Simulation summary

Q: What does r2SCAN meta-GGA give for non-crystalline Ti-Zr (40 at.% Zr, balance Ti) (remark: a learned potential made the glass; some cells are partly ordered; not converged)?
A: The thermoelectric power at 300 K is 2.7 μV K⁻¹.